Sr2Zn3O5 in Immm
functional: DFT-r2SCAN
wavenumber ν̃ of the most intense IR line: 196 cm-1
integrated IR intensity (strongest peak): 1667 km/mol
total infrared intensity: 5889 km/mol
highest LO frequency of the IR-active modes: 648 cm-1

Li2B3O4F3 in P212121
functional: DFT-r2SCAN
wavenumber ν̃ of the most intense IR line: 1025 cm-1
integrated IR intensity (strongest peak): 1392 km/mol
total infrared intensity: 7750 km/mol
highest LO frequency of the IR-active modes: 1492 cm-1

B1 KI
functional: r²SCAN+rVV10 and r²SCAN
wavenumber ν̃ of the most intense IR line: 110 cm-1
integrated IR intensity (strongest peak): 120 km/mol
total infrared intensity: 120 km/mol
highest LO frequency of the IR-active modes: 143 cm-1
experiment: zone-centre LO phonon 139 cm⁻¹ (cubic)

BaMnPF in P4/nmm
functional: r²SCAN and HSE06
wavenumber ν̃ of the most intense IR line: 273 cm-1
integrated IR intensity (strongest peak): 558 km/mol
total infrared intensity: 1335 km/mol
highest LO frequency of the IR-active modes: 365 cm-1

PrPO4 in P21/c
functional: DFT-r2SCAN
wavenumber ν̃ of the most intense IR line: 1026 cm-1
integrated IR intensity (strongest peak): 865 km/mol
total infrared intensity: 4588 km/mol
highest LO frequency of the IR-active modes: 1172 cm-1

V3Mo(PO4)6 in P1
functional: r²SCAN+U and HSE06
wavenumber ν̃ of the most intense IR line: 961 cm-1
integrated IR intensity (strongest peak): 6839 km/mol
total infrared intensity: 68889 km/mol
highest LO frequency of the IR-active modes: 1205 cm-1

CaMnGe in P4/nmm
functional: r²SCAN+U and HSE06
wavenumber ν̃ of the most intense IR line: 188 cm-1
integrated IR intensity (strongest peak): 355 km/mol
total infrared intensity: 915 km/mol
highest LO frequency of the IR-active modes: 230 cm-1